First-principles data

1. LiTiCoH6 [F-43m, no. 216]: r2SCAN meta-GGA mean Li Bader volume 3.2 Å³, mean Ti Bader volume 10.3 Å³, mean Co Bader volume 10.6 Å³, mean H Bader volume 6.0 Å³
2. Gd5Te7 [C2/m, no. 12]: r2SCAN meta-GGA G-modulus 25 GPa, modulus of elasticity 63 GPa
3. Pm-3m YPt3(110) on P42/mnm MnF2(100): r2SCAN+rVV10 shortest interfacial contact distance 2.19 Å, interface dipole potential step ΔV -1.01 eV
4. Tl2CrO4 [Pnma, no. 62]: r2SCAN meta-GGA energy above the hull (EAH) 0.0 meV per atom, E_coh 4.26 eV atom⁻¹, mass density 6.93 g/cm^3, formation energy E_f calculated with spin–orbit coupling (SOC) -1.488 eV atom⁻¹ [lab value: density 6.91 g/cm³, formation enthalpy -225.8 kcal/mol, or -1.399 eV/atom (298 K)]
5. CeHfFe2H6 [R-3m, no. 166]: r2SCAN meta-GGA number of electrons in occupied 3d states per Fe atom 6.9, occupied Fe 3d band centre relative to the VBM -1.69 eV, number of electrons in occupied 1s states per H atom 1.1, occupied H 1s band centre relative to the VBM -5.37 eV
6. La5Ga5Al2 [C2/m]: r2SCAN meta-GGA reflectance at a wavelength of 450 nm 53 %, reflectance at a wavelength of 550 nm 53 %, reflectance at a wavelength of 633 nm 56 %, reflectance at a wavelength of 650 nm 56 %
7. RbLu(SO4)2 [P2/c]: r2SCAN meta-GGA specific isochoric heat capacity cv at T = 298 K 0.441 J g⁻¹ K⁻¹
8. skutterudite Co2Ge3S3, Co monovacancy, 18f site at (0.0, 0.5, 0.76), most favorable growth conditions for the defect: r2SCAN with HSE06 band edges (remark: further charges may be stable) defect formation energy at mid-gap 2.04 eV
9. Ca2PtAu2 [C2/m, no. 12]: r2SCAN meta-GGA DOS(EF) (with SOC) 0.28 per eV per atom
10. C12H7NO3 [P-1], at 2 GPa: HISS theoretical Eg 3.01 eV
11. C9H5N [P-1], at 1.5 GPa: rVV10 mh* (harmonic average over directions) 2.450 m_e
12. MoS2(0001) (R3m) with a Cu2HgSiSe4(110) (Pmn2_1) overlayer: r2SCAN+rVV10 with HSE06 band edges band offset VBM(Cu2HgSiSe4) − VBM(MoS2) 0.18 eV, band offset CBM(Cu2HgSiSe4) − CBM(MoS2) -0.19 eV